* orthorhombic CsSbF₄ (010) [Pbam], terminated by 2 F, with half a plane of Sb and 2 F beneath: r²SCAN calculated E_gap at the surface 4.93 eV
* monoclinic LuAlCl₆ [C2]: r2SCAN+D3(BJ) lowest optical-branch frequency at the BZ center (negative for an imaginary mode) 57.47 cm^-1
* orthorhombic MgS [Cmcm]: r2SCAN+rVV10 hole effective mass (harmonic mean over directions) 1.026 m₀
* tetragonal TiMo₇ (100) [P4/mmm]: r²SCAN surface energy 2.96 J m-2
* 2H-WS₂ [P6₃/mmc], Cl(S)-Vac(W) associate: HSE06 (remark: shallow levels aren't counted) maximum stable defect charge q 0 e, lowest stable q -2 e
* hexagonal La₁₂Fe₅C₁₅ [P-62m]: r²SCAN largest local spin moment inside an integration sphere 1.46 Bohr magnetons
* Ba4Pb2Zn4B14O31 [P1]: r²SCAN energy above the ground-state hull 0.0 meV atom⁻¹, cohesive energy of the solid 6.08 eV atom⁻¹, mass density 4.56 g/cc, E_form (SOC) -2.534 eV atom⁻¹
* orthorhombic CsAgPaS₃ [Cmcm]: r2SCAN+rVV10 avg. Bader charge (Cs) 0.82 e, avg. Bader charge (Ag) 0.28 e, avg. Bader charge (Pa) 2.21 e, avg. Bader charge (S) -1.10 e